When Co5Ni6Al (space group Pmmm) is calculated with r2SCAN, the conventional cell volume (12 atoms) is 129.2 Å³ and the volume per atom is 10.77 Å³.
When ordered W0.5Mo0.5Te2 (space group Pmn2_1) is calculated with PBE+D3(BJ), the unit cell volume is 294.1 Å³ and the number of atoms in the cell is 12.